First-principles data

compound, space group, theory, cell volume [Å³], number of formula units Z, volume per atom [Å³]
Cu2ZrSeS2, Cm, PBEsol, 453.1, 4, 18.88